titanium iridium silicide Ti₂IrSi₃ [P4/mmm] by PET-OMat-S (machine-learned potential) → volume of the unit cell 85.42 Å³, number of formula units Z 1, volume per atom 14.24 Å³
francium sodium telluride FrNaTe [P4/nmm] by DFT-r2SCAN → volume of the unit cell (Z = 2) 251.5 Å³